Q: What does HSE12 give for TaNbZn (space group P4/nmm, #129)?
A: The cell volume V (6 atoms) is 103.3 Å³.